Calculated properties

compound; symmetry; system; theory; result
Rb3NbO8; I-42m; on the lattice of K3NbO8; r2SCAN meta-GGA; "frequency of the lowest Γ-point optical mode (negative values denote imaginary frequencies) 55.49 cm⁻¹; mean electronic dielectric constant ε_∞ 2.851; n_avg (long-wavelength limit, mean over directions) 1.688; birefringence (n_e − n_o) 0.010"
WZn7; Fm-3m; -; DFT (PBEsol); "frequency of the lowest Γ-point optical mode (negative values denote imaginary frequencies) 52.36 cm⁻¹; e-ph coupling constant 0.235; average distance an electron travels between collisions at room temperature 12.65 nm"